Computed values

| Crystal | Space group | Case | Method | Remark | Seebeck coefficient at 300 K and a carrier concentration of 1e+18 cm⁻³ [μV K⁻¹] | Seebeck coefficient at 300 K and a carrier concentration of 1e+19 cm⁻³ [μV K⁻¹] | Seebeck coefficient at 300 K and a carrier concentration of 1e+20 cm⁻³ [μV K⁻¹] | Seebeck coefficient at 300 K and a carrier concentration of 1e+21 cm⁻³ [μV K⁻¹] |
|---|---|---|---|---|---|---|---|---|
| monoclinic PbP7 | P21/c, No. 14 | hole-type charge carriers | r2SCAN with spin–orbit coupling | The undoped crystal's own electrons and holes change the coefficient by 10 μV/K or more up to 10¹⁸ per cm³ at 900 K, and the second set's often at heavier doping and lower temperature too. Those values hang on the gap, and on giving electrons and holes the same relaxation time. r2SCAN usually makes a gap too narrow. HSE06 gives these bands a gap of 1.21 eV | 472 | 280 | 118 | 18 |